First-principles data

With r2SCAN + SOC, we obtain for Pd3Pt [I4/mmm] a spin magnetisation of 0.33 T.
Calculations on LaFe3Si2 [P63/mmc, hexagonal] with r2SCAN + SOC yield a spin magnetisation of 0.75 T.